Computed values

compound & symmetry & functional & remark & result \\
\hline
rhombohedral TiMo$_{2}$Be$_{2}$C$_{4}$ & R-3m & r²SCAN & - & cell volume (hexagonal axes, Z = 3) 242.2 Å³ \\
BeZn4Se2Te3 & Cm & vdW-DF3-opt1 & - & cell volume (20 atoms) 491.6 Å³; volume per atom 24.58 Å³ \\
cubic CsBaBiTeO$_{6}$ & F-43m & r²SCAN & - & cell volume (40 atoms) 632.8 Å³ \\
triclinic Cs$_{2}$In$_{2}$(Te$_{4}$O$_{10}$)(TeO$_{3}$)$_{2}$ & P-1 & rVV10 & - & cell volume (26 atoms) 476.6 Å³; volume per atom 18.33 Å³ \\
α-quartz SiO$_{2}$ & P3$_{1}$21 & rVV10 & - & cell volume 113.5 Å³; number of atoms in the cell 9 \\
hexagonal Sn$_{3}$C & P6$_{3}$mc & GGA-PBEsol & - & cell volume 184.4 Å³; number of formula units Z 2 \\
tetragonal Y$_{2}$PN & P4/mmm & GGA-PBE & - & cell volume 75.90 Å³; number of atoms in the cell 4; volume per atom 18.98 Å³ \\
Pd2Au & Immm & rSCAN & - & cell volume (Z = 2) 94.62 Å³; volume per atom 15.77 Å³ \\
trigonal CdZn$_{3}$Se$_{3}$Te & P3m1 & HISS & - & cell volume 203.8 Å³; number of atoms in the cell 8 \\
rhombohedral Ba$_{2}$PdLi & R3m & r²SCAN & - & cell volume (hexagonal axes) 465.9 Å³; number of atoms in the cell 12 \\
tetragonal K$_{2}$NiCl$_{4}$ & I4/mmm & LDA & doubtful & cell volume (Z = 2) 313.7 Å³; volume per atom 22.41 Å³ \\
orthorhombic ScSbO$_{2}$S & Pnma & HSE06+D3 & - & cell volume 317.6 Å³; number of atoms in the cell 20; volume per atom 15.88 Å³ \\